formula & space group & system & method & remark & result \\
\hline
OsCsOBr₄ & C2/m & - & r2SCAN+rVV10 & - & energy above hull 53 meV/atom; cohesive energy 3.52 eV/atom; density 5.71 g/cm³ \\
TiCrCsF₆ & C2 & - & r2SCAN+U & - & energy of formation -3.27 eV per atom \\
P42/nmc ZrO2(001) on P-43m Cu3TaSe4(100) & - & - & r2SCAN+rVV10 & - & shortest distance across 2.08 Å \\
In₄LaSr & F4̄3m & - & r²SCAN & - & colour CIELAB (L*) 79; colour CIELAB (a*) 1; colour CIELAB (b*) -4; colour CIELAB (C*) 4 \\
TaSnTe₂ & P6₃/mmc & - & r2SCAN+rVV10 & - & unscreened plasma energy of free electrons 3.52 eV; least unscreened plasma energy over polarisations 1.98 eV; lowest plasmon 17.52 eV; sunlight absorbed by an opaque piece 53 %; daylight through a 10 nm film 34 %; width of hyperbolic range 0.00 eV \\
AuYGeTe₃ & P2₁/m & - & r2SCAN+rVV10 & - & volume 29.1 Å³ per atom \\
C9H6O4Zn & P21/c & - & r2SCAN+rVV10 & - & nearest neighbours (H–C) 1.08 Å; nearest neighbours (C–O) 1.26 Å; nearest neighbours (C–C) 1.39 Å; nearest neighbours (Zn–O) 1.91 Å \\
In₃NiCa₃Ge₂ & P6̄2m & - & r²SCAN & - & interband ε2 (3 eV) 16; interband ε2 (5 eV) 5.4 \\
HfZrO4 & P21/c & holes & HSE06+SOC & - & highest power factor over relaxation time (300 K) 5.7 ×10¹⁰ W/(m K² s); highest power factor over relaxation time (600 K) 15 ×10¹⁰ W/(m K² s); highest power factor over relaxation time (900 K) 28 ×10¹⁰ W/(m K² s) \\
SnRhAgS₄ & Imma & - & r²SCAN & - & bulk modulus 87 GPa \\
TaNbPd6 & P21/m & at 2 GPa & r²SCAN & - & longest distance from Ta to its first shell of neighbours 2.820 Å; change in volume -0.875 % \\
delta-germanium disulfide & I4₁/acd & neutral S vacancy defect, Wyckoff site 32g, x = 0.03, y = 0.01, z = 0.88, sulfur-rich environment & r2SCAN+rVV10 & - & defect formation energy 1.37 eV \\
RbLaO2 & P63/mmc & - & r²SCAN & - & hole mass (in the ab plane) 2.2 m_e; hole mass (along c) 3.6 m_e \\
Sr2IrTaO6 & C2/m & - & r²SCAN & - & strongest infrared line 602 cm-1; strongest infrared line's intensity 2508 km/mol; total infrared intensity 11501 km/mol; highest polar longitudinal frequency 766 cm-1 \\
rhombohedral perovskite CuLaO₃ & - & - & PBEsol & - & lowest optical phonon at the zone centre (negative if imaginary) 52.05 cm⁻¹ \\
AlPSe₃S & P1 & - & r2SCAN+rVV10 and r2SCAN & signs depend on the cell's orientation & piezoelectric strain coefficient (d21) -0.6 pC/N; piezoelectric strain coefficient (d22) 0.6 pC/N; piezoelectric strain coefficient (d23) -0.2 pC/N; piezoelectric strain coefficient (d24) 0.8 pC/N; piezoelectric strain coefficient (d25) -1.1 pC/N; piezoelectric strain coefficient (d26) 0.2 pC/N \\
RuV₂Ta₃ & P4/mmm & - & r²SCAN & - & plasma frequency 5.61 eV; rms Fermi velocity 4.56 ×10⁵ m/s; resistivity times mean free path 7.74 ×10⁻¹⁶ Ω m²; lowest plasma frequency 4.01 eV; highest plasma frequency 6.26 eV; resistivity times mean free path along best axis 6.11 ×10⁻¹⁶ Ω m² \\
struvite-type RbMgAsO₄·6H₂O & - & - & r2SCAN+rVV10 & - & field gradient Vzz (Rb) -4.55 ×10²¹ V/m²; field gradient's asymmetry (Rb) 0.37; quadrupole coupling size (Rb) 14.7 MHz; highest NQR line (Rb) 7.51 MHz; field gradient Vzz (Mg) 0.71 ×10²¹ V/m²; field gradient's asymmetry (Mg) 0.29 \\
tin silicon gallium oxide glass (Si/(Sn+Si+Ga) = 0.29, Ga/(Sn+Si+Ga) = 0.26) & - & - & r2SCAN+rVV10 & a learned potential made the glass; this method failed its lab check; its conductivities tend to be low & Allen-Feldman thermal conductivity (600 K) 0.738 W/(m K) \\
MoTaTe₄ & Amm2 & - & LDA & - & density of states within about 0.2 eV of the Fermi level 0.606 states/eV per atom \\
Nb₃Se₂ & R3̄m & - & BEEF-vdW & without LO-TO splitting & top optical phonon 271 cm⁻¹ \\
Al₃PdSc₄ & P4/mmm & - & r²SCAN & - & field gradient Vzz (Pd) -4.13 ×10²¹ V/m²; field gradient's asymmetry (Pd) 0.00; quadrupole coupling size (Pd) 65.9 MHz; highest NQR line (Pd) 19.8 MHz \\
Co5Ti6 & Immm & - & r²SCAN & - & density 6.456 g/cm³; mean distance to the nearest neighbour 2.501 Å; lattice constant a 4.071 Å; lattice constant b 5.992 Å; lattice constant c 12.27 Å; mean distance from the Ti site to its first shell of neighbours 2.725 Å \\
Ga₈Ir₃Ho₃ & Immm & - & r²SCAN & - & volume 17.7 Å³ per atom \\
ZnTe₁₋ₓSeₓ (x = 0.889) & F4̄3m & random alloy & r2SCAN+rVV10 & - & mean nearest neighbour distances (Zn–Te) 2.59 Å; mean nearest neighbour distances (Zn–Se) 2.45 Å \\
Y5Ag2Ga2 & Cmce & - & r²SCAN & - & mean Bader charge (Y) 1.54 e; mean Bader charge (Ag) -1.85 e; mean Bader charge (Ga) -2.00 e \\
Mn₂ZnF₆ & Pnnm & - & r2SCAN+U & - & bulk over shear modulus 2.76; longitudinal sound speed 4.59 km/s; transverse sound speed 2.27 km/s; mean sound speed 2.55 km/s; Debye temperature 320 K; minimum lattice thermal conductivity 0.90 W/(m K) \\
gurimite (barium orthovanadate) & - & O-site P (5-fold site), 3.12% P doping & vdW-DF-C09 & - & calculated gap between filled and empty levels 0.457 eV \\
Pd₄ZrHf₃Ge₄ & Cm & - & HSE06 & - & density of states within about 0.4 eV of the Fermi level 0.203 states/eV per atom \\
α-quartz silica & P3₂21 & complex formed by O-site S and Si-site Hf & PBE0 & the host may rearrange around Hf_Si–S_O(+2) & transition level above valence band (+2/+1) 1.47 eV \\
amorphous Sr0.7Zr0.3O1.3 on monolayer WS2 & - & - & dielectric-dependent PBE0 & a learned potential made the glass; this method failed its lab check & calculated insulator gap 5.086 eV \\
Ag₂KAsBr₆ & R3 & - & r2SCAN+rVV10 & - & energy above hull 56 meV/atom; cohesive energy 2.63 eV/atom; density 4.57 g/cm³ \\